Computed values

| crystal | space group | theory | result |
|---|---|---|---|
| monoclinic ZrGe₃O₈ | Pm | SevenNet-0 (machine-learned potential) | cell volume V (12 atoms) 181.8 Å³; volume per atom 15.15 Å³ |
| YAuGa | P63/mmc | BEEF-vdW | cell volume V (6 atoms) 128.0 Å³ |
| rock-salt AgF | Fm-3m | PET-OMATPES (a learned potential that was trained on r²SCAN), at its own relaxed structure and not DFT's | volume of the conventional unit cell (8 atoms) 118.2 Å³; volume per atom 14.78 Å³ |
| rhombohedral Hf₃Ta₅C₈ | R3̄m | r2SCAN | volume of the conventional unit cell (hexagonal axes, Z = 3) 555.3 Å³; volume per atom 11.57 Å³ |
| tetragonal In₂Ba₂O₅ | I4̄2m | r2SCAN | unit-cell volume 312.9 Å³; number of formula units Z 2; volume per atom 17.38 Å³ |
| cubic Co₃Fe₄Si | Im3̄m | r2SCAN | unit cell volume (16 atoms) 181.9 Å³; volume per atom 11.37 Å³ |
| hexagonal Sn₂Mo | P6₄22 | PBE | unit cell volume 179.2 Å³; number of formula units Z 3 |
| hexagonal Cu₂Si | P6̄2m | r2SCAN | conventional cell volume 108.3 Å³; number of formula units Z 3 |
| monoclinic MoNb₆ | C2/m | PBEsol | unit-cell volume (Z = 2) 240.1 Å³; volume per atom 17.15 Å³ |
| MgY2SiO6 | I4/m | MACE-MPA-0 (machine-learned potential) | unit cell volume (Z = 2) 209.8 Å³ |
| orthorhombic Ga₂BaSe₂S₂ | Cccm | r2SCAN | conventional cell volume 778.4 Å³; number of formula units Z 4 |
| Pd2Cu2Au | P4/nmm | r2SCAN | volume of the conventional unit cell 140.7 Å³; number of formula units Z 2; volume per atom 14.07 Å³ |
| trigonal HfSeTe | P3̄m1 | r²SCAN+rVV10 | unit cell volume 167.1 Å³; number of formula units Z 2 |
| monoclinic Pt₇TiSi₅Ge₃ | Pm | PBEsol | conventional cell volume (Z = 1) 246.9 Å³; volume per atom 15.43 Å³ |
| tetragonal Sc₄YLa₃Sb₄ | I4mm | SevenNet-l3i5 (machine-learned potential) | unit cell volume 676.2 Å³; number of atoms in the cell 24 |
| rhombohedral K₂MgC₂O₆ | R3̄m | r2SCAN | unit-cell volume (hexagonal axes, Z = 3) 395.3 Å³ |